First-principles data

Q: What does DFT (r2SCAN) give for Ir1 Zn2 [I4/mmm, tetragonal]?
A: The states at the Fermi level per eV per atom of its element (Ir 5d) is 0.27 and the states at the Fermi level per eV per atom of its element (Zn 3d) is 0.011.

Q: What does r2SCAN+rVV10 give for a-Si₀.₆₉Al₀.₃₁OxNy (N/(N+O) = 0.65) (remark: a learned potential made the glass)?
A: The electronic dielectric constant is 3.60 and the static dielectric constant is 8.41.

Task: estimate the DFT (r2SCAN) result for B6 Ga1 O18 Sc1 Sr6 [R3̄, rhombohedral].
Answer: vibrational free energy (50 K) 89 meV/atom, vibrational free energy (100 K) 88 meV/atom, vibrational free energy (200 K) 79 meV/atom, vibrational free energy (298 K) 64 meV/atom, vibrational free energy (600 K) -14 meV/atom and vibrational free energy (1000 K) -170 meV/atom

Q: What does r2SCAN+rVV10 give for Au1 Br4 Cs1 [P2₁/c, monoclinic]?
A: The formation energy is -0.88 eV per atom.

Task: estimate the DFT (r2SCAN) result for the Ag1 Sc1 Se2 (112̄0) surface [R3m, rhombohedral] (remark: perhaps lowered by a distortion).
Answer: surface energy 0.49 J/m²

Q: What does HSE06+SOC give for InP/MgS on In0.25Ga0.75As(110) (remark: this method failed a lab check: barrier for electrons)?
A: The electron barrier from the first layer into the second is 0.745 eV.

Q: What does DFT (r2SCAN) give for TiVIr2 [Amm2]?
A: The sizes of spin moments (with spin-orbit coupling, Ti) is 0.24 μB and the sizes of spin moments (with spin-orbit coupling, V) is 1.07 μB.

Q: What does PET-MAD-S 1.6 (machine-learned potential) give for BeHg4STe4 [Imm2] (remark: without LO-TO splitting)?
A: The highest zone-center phonon frequency is 460 cm⁻¹.

Task: estimate the DFT (r2SCAN) result for O16 Ru7 Ti1 [Immm, orthorhombic] (300 K).
Answer: cubic forces at classical thermal displacements percent of harmonic 15 and four phonon percent of heat carrying phonons scattering 8

Task: estimate the DFT (r2SCAN) result for Cu1 Ga2 Mg8 [C2/m, monoclinic].
Answer: resistivity times mean free path along worst axis 15.9 ×10⁻¹⁶ Ω m²

Q: What does DFT (r2SCAN) give for the (10-10) surface of YCuIn [P-62m] (ending in YCuIn over In)?
A: The work function is 3.95 eV.

Q: What does DFT (LDA) give for the Cr1 N1 (101) surface [I4/m, tetragonal] (t_film = 8.5 Å)?
A: The work function is 4.18 eV.